DFT results

According to HSE06+D3, Ga3AsP2 [Cmc21] has a volume of the unit cell (Z = 4) of 490.6 Å³. At the HSE06 level, AgInGa5 [P4/mmm, tetragonal] shows a volume of the unit cell (7 atoms) of 142.6 Å³ and a volume per atom of 20.36 Å³. According to r²SCAN, Ti35N36 [P-31m, trigonal] has a volume of the unit cell (Z = 1) of 679.5 Å³. At the r²SCAN level, Ti3Ni2Ga [P4/mmm] shows a volume of the unit cell (6 atoms) of 84.71 Å³. According to PBEsol, La4Sb3 [I4/mmm, tetragonal] has a volume of the unit cell (Z = 4) of 920.6 Å³. At the r²SCAN level, CaLaZn4 [F-43m, cubic] shows a volume of the unit cell (Z = 4) of 487.9 Å³. At the r²SCAN level, Li2Pd3O4 [Immm, orthorhombic] shows a volume of the unit cell of 199.6 Å³ and a number of formula units Z of 2. According to GFN1-xTB (tight binding), TiO2(B) has a volume of the unit cell (Z = 8) of 253.8 Å³. At the EAM (force field) level, gamma-TiCu [P4/nmm] shows a volume of the unit cell (4 atoms) of 59.39 Å³ and a volume per atom of 14.85 Å³. At the PBEsol level, FePdP [P4/nmm, tetragonal] shows a volume of the unit cell of 74.01 Å³, a number of formula units Z of 2 and a volume per atom of 12.34 Å³. According to r²SCAN, Sn2Ge3Se2Te2S [Cm, monoclinic] has a volume of the unit cell of 543.3 Å³ and a number of formula units Z of 2. At the r²SCAN level, ordered Sn0.3125Ge0.25Si0.4375 [Pm, monoclinic] shows a volume of the unit cell of 400.1 Å³, a number of atoms in the cell of 16 and a volume per atom of 25.01 Å³. At the PBE level, CuInTe2 [I-42d] shows a volume of the unit cell of 500.5 Å³ and a number of formula units Z of 4. According to r²SCAN, TcMnSn4 [I422, tetragonal] has a volume of the unit cell of 242.0 Å³ and a number of atoms in the cell of 12. According to rev-vdW-DF2, ScGe2SbTe5 [P3m1, trigonal] has a volume of the unit cell of 262.3 Å³ and a number of formula units Z of 1. At the r²SCAN level, Y2Ag7O2Br7Cl2 [I4/mmm] shows a volume of the unit cell of 894.4 Å³ and a number of atoms in the cell of 40.